Crystal	Space group	Case	Theory	Remark	Result	lab value
Hf2Ti4In2C	Immm	-	DFT-r2SCAN	-	electrons per atom (filled shells, In 5p) 2.7; band centre from the Fermi level (filled shells, In 5p) -2.46 eV; electrons per atom (filled shells, C 2p) 3.4; band centre from the Fermi level (filled shells, C 2p) -3.81 eV	-
Fe2GeLaRh2Si3Y	P4mm	-	isotropic Eliashberg theory in PBEsol	-	superconducting temperature by isotropic Eliashberg theory 0.0 K	-
CuKPu2S4	Cmcm	-	DFT-HSE06	-	calculated band gap 1.45 eV	-
LiNbO3-type magnesium metasilicate	-	-	DFT-r2SCAN	-	lowest optical phonon at the zone centre (negative if imaginary) 288.7 cm⁻¹; mean lattice thermal conductivity at 300 K 21.26 W/(m K); lattice thermal conductivity across the c axis at 300 K 21.48 W/(m K); lattice thermal conductivity along the c axis at 300 K 20.83 W/(m K); mean lattice thermal conductivity at 300 K with a single isotope of each element 21.60 W/(m K)	MgSiO3 (enstatite, Pbca): thermal conductivity = 4.5 W/(m K) (298 K, average of literature measurements, mostly 20-35 C), thermal conductivity = 4.34 W/(m K) (293 K)
R-3m MoB2(10-14) on Imma SiB3(110)	-	-	r2SCAN+rVV10	-	shortest distance across 1.82 Å; interface dipole 0.60 eV	-
Hf4N5Ti	I4/m	-	DFT-r2SCAN	-	mean Bader basin volume (Hf) 10.8 Å³; mean Bader basin volume (Ti) 9.0 Å³; mean Bader basin volume (N) 12.1 Å³	-
Ni12SnTi3	P4/mmm	-	DFT-r2SCAN	-	unscreened plasma energy of free electrons 2.08 eV; least unscreened plasma energy over polarisations 1.57 eV; lowest plasmon 14.88 eV; plasmonic quality −ε1/ε2 at 633 nm 0.19; sunlight absorbed by an opaque piece 35 %; daylight through a 10 nm film 12 %	-
lithium tetraamidoaluminate	P21/c	silicon substitutional on aluminum (SiAl), host decomposition products as atomic reservoirs	r2SCAN+rVV10 with HSE06 band edges	further charges may be stable	formation energy with Fermi level in mid gap 0.14 eV	-